r2SCAN meta-GGA predicts that Ba3Mg2In9 (Immm) has an energy above hull of 33 meV/atom, a cohesive energy of 2.71 eV/atom, a states at Fermi level of 0.43 per eV per atom, an unenhanced Sommerfeld coefficient of 14.1 mJ/(mol K²) and a density of 6.06 g/cm³.
r2SCAN meta-GGA gives Ca3 Cu4 Zn2 (C2/m) an energy above hull of 0.0 meV/atom, a cohesive energy of 2.94 eV/atom, a states at Fermi level of 0.50 per eV per atom, an unenhanced Sommerfeld coefficient of 10.53 mJ/(mol K²) and a density of 4.74 g/cm³.
r2SCAN meta-GGA gives C1 Mn3 Sn1 (Pm-3m) an energy above hull of 0.0 meV/atom, a cohesive energy of 4.21 eV/atom, a states at Fermi level of 0.77 per eV per atom, an unenhanced Sommerfeld coefficient of 9.05 mJ/(mol K²), a density of 7.16 g/cm³ and a formation energy with spin-orbit coupling of -0.093 eV/atom.
r2SCAN meta-GGA predicts that In1 Rh3 Sc2 (P4/mmm) has an energy above hull of 59 meV/atom, a cohesive energy of 5.38 eV/atom, a states at Fermi level of 0.30 per eV per atom, an unenhanced Sommerfeld coefficient of 4.26 mJ/(mol K²) and a density of 8.63 g/cm³.
r2SCAN meta-GGA predicts that Si2 Sr1 Zn1 (Pnma) has an energy above hull of 50 meV/atom, a cohesive energy of 3.51 eV/atom, a states at Fermi level of 0.13 per eV per atom, an unenhanced Sommerfeld coefficient of 1.20 mJ/(mol K²) and a density of 4.23 g/cm³.
r2SCAN+rVV10 gives La4PtAsS2 (P2/m) an energy above hull of 81 meV/atom, a cohesive energy of 5.97 eV/atom, a states at Fermi level of 0.64 per eV per atom, an unenhanced Sommerfeld coefficient of 12.00 mJ/(mol K²), a density of 6.85 g/cm³ and a formation energy with spin-orbit coupling of -1.925 eV/atom.
r2SCAN+rVV10 gives Mn1 Te1 Y3 (P21/m) an energy above hull of 38 meV/atom, a cohesive energy of 4.43 eV/atom, a states at Fermi level of 0.73 per eV per atom, an unenhanced Sommerfeld coefficient of 8.65 mJ/(mol K²), a density of 5.51 g/cm³ and a formation energy with spin-orbit coupling of -0.632 eV/atom.
r2SCAN+rVV10 predicts that Ba1 Ni1 (R-3m) has an energy above hull of 39 meV/atom, a cohesive energy of 3.53 eV/atom, a states at Fermi level of 0.67 per eV per atom, an unenhanced Sommerfeld coefficient of 3.16 mJ/(mol K²) and a density of 5.10 g/cm³.